First-principles data

- amorphous La$_2$Si$_2$O$_7$, C$_{\mathrm{Si}}$ center, mean value for the sites sampled: DFT-HSE06 (remark: this method failed its lab check; a learned potential made the glass) effective correlation energy U (charge -1) -1.86 eV
- amorphous Y$_2$O$_3$, N$_{\mathrm{i}}$ center, mean value for the sites sampled: DFT-HSE06 (remark: this method failed its lab check; a learned potential made the glass) effective correlation energy U (charge 0) 0.43 eV, effective correlation energy U (charge -1) 1.08 eV, effective correlation energy U (charge -2) -0.80 eV